Q: What does DFT-r2SCAN give for LiLa2ScS5 in Cmc2_1?
A: The Vzz at the Li nucleus is 0.195 ×10²¹ V/m², the electric field gradient asymmetry η at the lithium nucleus is 0.10, the magnitude of the Li quadrupole coupling constant is 0.189 MHz, the highest-frequency Li NQR line is 0.094 MHz, the Vzz at the Sc nucleus is -3.15 ×10²¹ V/m² and the electric field gradient asymmetry η at the scandium nucleus is 0.44.

Task: estimate the DFT-r2SCAN result for MnSb3 in Pnma.
Answer: mean atoms-in-molecules (AIM) charge on Mn 0.66 e and mean atoms-in-molecules (AIM) charge on Sb -0.22 e

Task: estimate the DFT-r2SCAN result for RbLiMgSe2 in I-4m2.
Answer: average volume per atom 26.2 A^3/atom

Task: estimate the r2SCAN+rVV10 with HSE06 band edges result for the Y3Al5O12(110)/NbFeSb(110) heterojunction.
Answer: valence-band edge of Y3Al5O12 above that of NbFeSb -3.56 eV and conduction-band edge of Y3Al5O12 above that of NbFeSb 1.43 eV